First-principles data

vdW-DF-cx gives Y2TeSe3 in P-4m2 a conventional cell volume of 143.1 Å³ and a number of formula units Z of 1.
r2SCAN predicts that BaHfAg4 in Cmmm has a unit cell volume of 589.7 Å³ and a number of atoms in the cell of 24.
r2SCAN+rVV10 predicts that YTh2Se4 in C2/m has a unit cell volume (14 atoms) of 392.3 Å³ and a volume per atom of 28.02 Å³.
PBEsol predicts that LuAu2 in Fd-3m has a cell volume of 474.4 Å³ and a number of atoms in the cell of 24.